* Hf4TaN4 (space group No. 87): DFT-r2SCAN cell volume V (Z = 2) 225.0 Å³
* Ca2HfMoO6 (space group P21/c): r2SCAN+U conventional cell volume 247.0 Å³, number of atoms in the cell 20
* YGaAl2O6 (space group No. 146): SevenNet-0 (machine-learned potential) cell volume V (hexagonal axes, 30 atoms) 310.6 Å³, volume per atom 10.35 Å³
* Ta2CrFe (space group No. 225): r2SCAN+rVV10 volume of the conventional unit cell 226.8 Å³, number of atoms in the cell 16, volume per atom 14.18 Å³
* ZrTiPd2Cu2In2 (space group No. 115): DFT (LDA) unit cell volume 125.5 Å³, number of formula units Z 1, volume per atom 15.69 Å³
* ZrNi2Cu (space group No. 139): DFT-HSE06 unit-cell volume (Z = 2) 106.5 Å³
* K2Li2Be3F10 (space group P21212): r2SCAN+rVV10 unit cell volume (34 atoms) 506.6 Å³
* TiSiC2 (space group No. 186): PET-OMAD-S+D3(BJ) (machine-learned potential) unit cell volume 91.08 Å³, number of formula units Z 2
* K2NiF4-type Sr2TiO4: LAK cell volume (14 atoms) 194.9 Å³
* HfS2 (space group Fd-3m): r2SCAN+D3(BJ) unit-cell volume 1085 Å³, number of atoms in the cell 48
* ScInN2 (space group No. 26): DFT-PBEsol volume of the unit cell 118.2 Å³, number of formula units Z 2
* CaZn2Si4As6 (space group P3): DFT-r2SCAN cell volume V 316.7 Å³, number of formula units Z 1